r²SCAN+U run on Ba2Mn3O8 (C2/m, No. 12) finished: bulk/shear modulus ratio = 2.79, longitudinal sound velocity = 5.80 km/s, transverse elastic wave velocity vt = 2.86 km/s, mean sound speed = 3.21 km/s, Debye temperature TD = 400 K, minimum lattice contribution to the thermal conductivity = 1.1 W/(m K)
r2SCAN meta-GGA run on CoRh2IrAl4 (R-3m, No. 166) (remark: metallic, and in good metals electrons carry most of the heat) finished: bulk/shear modulus ratio = 2.03, longitudinal sound velocity = 6.12 km/s, transverse elastic wave velocity vt = 3.34 km/s, mean sound speed = 3.73 km/s, Debye temperature TD = 472 K, minimum lattice contribution to the thermal conductivity = 1.3 W/(m K)
r2SCAN meta-GGA run on Rb2GeSi3O9 (P63/m, No. 176) finished: bulk/shear modulus ratio = 1.54, longitudinal sound velocity = 6.65 km/s, transverse elastic wave velocity vt = 3.92 km/s, mean sound speed = 4.35 km/s, Debye temperature TD = 549 K, minimum lattice contribution to the thermal conductivity = 1.4 W/(m K)
r2SCAN meta-GGA run on ScFeP (P-62m, No. 189) (remark: metallic, and in good metals electrons carry most of the heat) finished: bulk/shear modulus ratio = 1.33, longitudinal sound velocity = 7.06 km/s, transverse elastic wave velocity vt = 4.32 km/s, mean sound speed = 4.77 km/s, Debye temperature TD = 587 K, minimum lattice contribution to the thermal conductivity = 1.5 W/(m K)
r²SCAN+rVV10 run on Bi2Cu2ScO4Te2 (I4/mmm, No. 139) (remark: metallic, and in good metals electrons carry most of the heat) finished: bulk/shear modulus ratio = 1.94, longitudinal sound velocity = 4.03 km/s, transverse elastic wave velocity vt = 2.23 km/s, mean sound speed = 2.48 km/s, Debye temperature TD = 285 K, minimum lattice contribution to the thermal conductivity = 0.70 W/(m K)
r²SCAN+U run on Sr2LaMn3O9 (C2/c, No. 15) finished: bulk/shear modulus ratio = 1.89, longitudinal sound velocity = 7.01 km/s, transverse elastic wave velocity vt = 3.90 km/s, mean sound speed = 4.34 km/s, Debye temperature TD = 575 K, minimum lattice contribution to the thermal conductivity = 1.6 W/(m K)
r2SCAN meta-GGA run on Cu2In2O5 (Pna21) finished: bulk/shear modulus ratio = 2.50, longitudinal sound velocity = 5.74 km/s, transverse elastic wave velocity vt = 2.93 km/s, mean sound speed = 3.28 km/s, Debye temperature TD = 428 K, minimum lattice contribution to the thermal conductivity = 1.2 W/(m K)
r2SCAN meta-GGA run on Sr3Cu2Fe2O5S2 (I4/mmm, No. 139) finished: bulk/shear modulus ratio = 1.97, longitudinal sound velocity = 5.76 km/s, transverse elastic wave velocity vt = 3.17 km/s, mean sound speed = 3.53 km/s, Debye temperature TD = 432 K, minimum lattice contribution to the thermal conductivity = 1.1 W/(m K)
r2SCAN meta-GGA run on Zr6As2S (C2/m, No. 12) (remark: metallic, and in good metals electrons carry most of the heat) finished: bulk/shear modulus ratio = 2.24, longitudinal sound velocity = 5.52 km/s, transverse elastic wave velocity vt = 2.92 km/s, mean sound speed = 3.26 km/s, Debye temperature TD = 358 K, minimum lattice contribution to the thermal conductivity = 0.86 W/(m K)
r2SCAN meta-GGA run on Sr3IrO6 (R-3, No. 148) finished: bulk/shear modulus ratio = 2.88, longitudinal sound velocity = 5.05 km/s, transverse elastic wave velocity vt = 2.46 km/s, mean sound speed = 2.76 km/s, Debye temperature TD = 327 K, minimum lattice contribution to the thermal conductivity = 0.88 W/(m K)
r2SCAN meta-GGA run on LaYInAl (F-43m, No. 216) (remark: metallic, and in good metals electrons carry most of the heat) finished: bulk/shear modulus ratio = 1.97, longitudinal sound velocity = 4.12 km/s, transverse elastic wave velocity vt = 2.27 km/s, mean sound speed = 2.53 km/s, Debye temperature TD = 250 K, minimum lattice contribution to the thermal conductivity = 0.53 W/(m K)
r2SCAN meta-GGA run on YIr2B2 (Fddd, No. 70) (remark: metallic, and in good metals electrons carry most of the heat) finished: bulk/shear modulus ratio = 4.21, longitudinal sound velocity = 4.95 km/s, transverse elastic wave velocity vt = 2.10 km/s, mean sound speed = 2.37 km/s, Debye temperature TD = 289 K, minimum lattice contribution to the thermal conductivity = 0.85 W/(m K)
r²SCAN+rVV10 run on Cs2Nb3O5Cl7 (C2/c) finished: bulk/shear modulus ratio = 1.89, longitudinal sound velocity = 4.06 km/s, transverse elastic wave velocity vt = 2.26 km/s, mean sound speed = 2.52 km/s, Debye temperature TD = 262 K, minimum lattice contribution to the thermal conductivity = 0.58 W/(m K)
r2SCAN meta-GGA run on HfTa4Mo5 (P4/mmm) (remark: metallic, and in good metals electrons carry most of the heat) finished: bulk/shear modulus ratio = 3.60, longitudinal sound velocity = 4.71 km/s, transverse elastic wave velocity vt = 2.12 km/s, mean sound speed = 2.39 km/s, Debye temperature TD = 277 K, minimum lattice contribution to the thermal conductivity = 0.76 W/(m K)
r2SCAN meta-GGA run on Sc4Pd2CuZn (R-3m, No. 166) (remark: metallic, and in good metals electrons carry most of the heat) finished: bulk/shear modulus ratio = 2.66, longitudinal sound velocity = 5.08 km/s, transverse elastic wave velocity vt = 2.54 km/s, mean sound speed = 2.85 km/s, Debye temperature TD = 325 K, minimum lattice contribution to the thermal conductivity = 0.83 W/(m K)
r²SCAN+U run on ordered Ba0.25Sr0.75CoO3 (P1, No. 1) finished: bulk/shear modulus ratio = 2.07, longitudinal sound velocity = 5.13 km/s, transverse elastic wave velocity vt = 2.78 km/s, mean sound speed = 3.11 km/s, Debye temperature TD = 398 K, minimum lattice contribution to the thermal conductivity = 1.1 W/(m K)
r²SCAN+rVV10 run on Sr7Sb3N2 (I4/mmm, No. 139) (remark: metallic, and in good metals electrons carry most of the heat) finished: bulk/shear modulus ratio = 1.62, longitudinal sound velocity = 4.23 km/s, transverse elastic wave velocity vt = 2.46 km/s, mean sound speed = 2.73 km/s, Debye temperature TD = 263 K, minimum lattice contribution to the thermal conductivity = 0.53 W/(m K)
r²SCAN+rVV10 run on C10H14N3NaO5S (P-1, No. 2) finished: bulk/shear modulus ratio = 2.11, longitudinal sound velocity = 4.63 km/s, transverse elastic wave velocity vt = 2.49 km/s, mean sound speed = 2.78 km/s, Debye temperature TD = 395 K, minimum lattice contribution to the thermal conductivity = 1.2 W/(m K)
r2SCAN meta-GGA run on Zn7V3O12(SO4)(OH)3 (P63mc, No. 186) finished: bulk/shear modulus ratio = 3.21, longitudinal sound velocity = 5.78 km/s, transverse elastic wave velocity vt = 2.71 km/s, mean sound speed = 3.05 km/s, Debye temperature TD = 408 K, minimum lattice contribution to the thermal conductivity = 1.3 W/(m K)
r2SCAN meta-GGA run on SrIr5Zn7 (Imm2) (remark: metallic, and in good metals electrons carry most of the heat) finished: bulk/shear modulus ratio = 2.47, longitudinal sound velocity = 4.33 km/s, transverse elastic wave velocity vt = 2.22 km/s, mean sound speed = 2.49 km/s, Debye temperature TD = 295 K, minimum lattice contribution to the thermal conductivity = 0.77 W/(m K)
r2SCAN meta-GGA run on Ca2CoZnN (P4/mmm, No. 123) (remark: metallic, and in good metals electrons carry most of the heat) finished: bulk/shear modulus ratio = 1.63, longitudinal sound velocity = 5.59 km/s, transverse elastic wave velocity vt = 3.25 km/s, mean sound speed = 3.60 km/s, Debye temperature TD = 410 K, minimum lattice contribution to the thermal conductivity = 0.98 W/(m K)
r2SCAN meta-GGA run on Sr6Zn5Ga (Cmmm, No. 65) (remark: metallic, and in good metals electrons carry most of the heat) finished: bulk/shear modulus ratio = 1.43, longitudinal sound velocity = 3.58 km/s, transverse elastic wave velocity vt = 2.15 km/s, mean sound speed = 2.38 km/s, Debye temperature TD = 230 K, minimum lattice contribution to the thermal conductivity = 0.46 W/(m K)
r2SCAN meta-GGA run on HfZn4 (Imma, No. 74) (remark: metallic, and in good metals electrons carry most of the heat) finished: bulk/shear modulus ratio = 2.28, longitudinal sound velocity = 4.26 km/s, transverse elastic wave velocity vt = 2.24 km/s, mean sound speed = 2.50 km/s, Debye temperature TD = 298 K, minimum lattice contribution to the thermal conductivity = 0.78 W/(m K)
r2SCAN meta-GGA run on BaMg2ZnSi (I4mm, No. 107) (remark: metallic, and in good metals electrons carry most of the heat) finished: bulk/shear modulus ratio = 1.32, longitudinal sound velocity = 4.92 km/s, transverse elastic wave velocity vt = 3.02 km/s, mean sound speed = 3.33 km/s, Debye temperature TD = 340 K, minimum lattice contribution to the thermal conductivity = 0.72 W/(m K)
r²SCAN+U run on RbTiP2O7 (P21/c, No. 14) finished: bulk/shear modulus ratio = 1.48, longitudinal sound velocity = 5.66 km/s, transverse elastic wave velocity vt = 3.37 km/s, mean sound speed = 3.73 km/s, Debye temperature TD = 459 K, minimum lattice contribution to the thermal conductivity = 1.2 W/(m K)
r2SCAN meta-GGA run on BaLaCuSi3 (Fmmm) (remark: metallic, and in good metals electrons carry most of the heat) finished: bulk/shear modulus ratio = 1.38, longitudinal sound velocity = 5.38 km/s, transverse elastic wave velocity vt = 3.26 km/s, mean sound speed = 3.60 km/s, Debye temperature TD = 376 K, minimum lattice contribution to the thermal conductivity = 0.81 W/(m K)
r²SCAN+rVV10 run on In2MoO4(TeO3)2 (P21/c, No. 14) finished: bulk/shear modulus ratio = 2.01, longitudinal sound velocity = 4.02 km/s, transverse elastic wave velocity vt = 2.20 km/s, mean sound speed = 2.45 km/s, Debye temperature TD = 307 K, minimum lattice contribution to the thermal conductivity = 0.83 W/(m K)
r2SCAN meta-GGA run on LiLaTh2N4 (Cmcm) finished: bulk/shear modulus ratio = 2.62, longitudinal sound velocity = 4.68 km/s, transverse elastic wave velocity vt = 2.35 km/s, mean sound speed = 2.64 km/s, Debye temperature TD = 311 K, minimum lattice contribution to the thermal conductivity = 0.82 W/(m K)
r2SCAN meta-GGA run on Ca2LaGeN (P4/mmm) (remark: metallic, and in good metals electrons carry most of the heat) finished: bulk/shear modulus ratio = 1.27, longitudinal sound velocity = 5.71 km/s, transverse elastic wave velocity vt = 3.54 km/s, mean sound speed = 3.90 km/s, Debye temperature TD = 408 K, minimum lattice contribution to the thermal conductivity = 0.88 W/(m K)
r2SCAN meta-GGA run on LaNiIn6 (P4/mmm) (remark: metallic, and in good metals electrons carry most of the heat) finished: bulk/shear modulus ratio = 2.26, longitudinal sound velocity = 3.70 km/s, transverse elastic wave velocity vt = 1.95 km/s, mean sound speed = 2.18 km/s, Debye temperature TD = 225 K, minimum lattice contribution to the thermal conductivity = 0.51 W/(m K)
r2SCAN meta-GGA run on ordered Mg0.5Zn0.5SiO3 (C2/c, No. 15) finished: bulk/shear modulus ratio = 1.51, longitudinal sound velocity = 7.13 km/s, transverse elastic wave velocity vt = 4.22 km/s, mean sound speed = 4.68 km/s, Debye temperature TD = 629 K, minimum lattice contribution to the thermal conductivity = 1.8 W/(m K)
r2SCAN meta-GGA run on Ca3Mg2Al9 (Immm, No. 71) (remark: metallic, and in good metals electrons carry most of the heat) finished: bulk/shear modulus ratio = 1.70, longitudinal sound velocity = 6.60 km/s, transverse elastic wave velocity vt = 3.79 km/s, mean sound speed = 4.21 km/s, Debye temperature TD = 453 K, minimum lattice contribution to the thermal conductivity = 1.0 W/(m K)